DFT results

According to r2SCAN, Al6 Co5 Fe1 (space group Cmmm, orthorhombic) has an E_hull of 9 meV/atom, a cohesive energy per atom of 4.63 eV/atom, a density of states at the Fermi level of 0.18 per eV per atom, a γ_bare of 5.3 mJ/(mol K²) and a mass density of 6.29 g cm⁻³. According to r2SCAN, CoCuSn4 (space group C2/c) has an E_hull of 137 meV/atom, a cohesive energy per atom of 3.47 eV/atom, a density of states at the Fermi level of 0.37 per eV per atom, a γ_bare of 5.28 mJ/(mol K²), a mass density of 7.74 g cm⁻³ and a SOC-corrected formation energy of 0.140 eV/atom. At the r2SCAN level, In1 Mg6 Zn5 (space group P2/m, monoclinic) shows an E_hull of 79 meV/atom, a cohesive energy per atom of 1.73 eV/atom, a density of states at the Fermi level of 0.32 per eV per atom, a γ_bare of 9.0 mJ/(mol K²) and a mass density of 4.44 g cm⁻³. According to r2SCAN, Bi1 Ge2 La5 (space group I4/mcm, tetragonal) has an E_hull of 17 meV/atom, a cohesive energy per atom of 4.62 eV/atom, a density of states at the Fermi level of 0.77 per eV per atom, a γ_bare of 14.56 mJ/(mol K²), a mass density of 6.83 g cm⁻³ and a SOC-corrected formation energy of -0.898 eV/atom.